DFT results

Sn3SiC4 in No. 215 by WC (remark: doubtful: it includes the strain energy of another functional's geometry) → energy of mixing from SiC and SnC in the F-43m structure 62.03 meV/atom